DFT results

At the r²SCAN level, Tm2O3 [No. 31] shows a unit-cell volume of 133.5 Å³ and a number of formula units Z of 2.

At the r2SCAN+rVV10 level, CsThIr3Si3 [P4/nmm] shows a unit cell volume (Z = 2) of 379.4 Å³.

At the PBE level, ZrMoN2 [No. 187] shows a volume of the conventional unit cell of 45.24 Å³, a number of formula units Z of 1 and a volume per atom of 11.31 Å³.

At the LDA level, Mg3AsClI2 [Pm] shows a unit cell volume (Z = 1) of 217.2 Å³.